DFT results

formula & space group & functional & remark & enthalpy of formation [eV/atom] \\
\hline
Ca$_{3}$STe$_{2}$ & I4/mmm & PBEsol & - & -1.78 \\
rhombohedral CoRuGe2Si2 & R-3m & SevenNet-l3i5 (machine-learned potential) & - & -0.25 \\
HfIrGa & P$\bar{6}$2m & r2SCAN & - & -0.92 \\
Y$_{3}$Fe$_{2}$B$_{2}$N$_{3}$ & I4/mmm & vdW-DF2 & doubtful: it includes the strain energy of another functional's geometry & -1.17 \\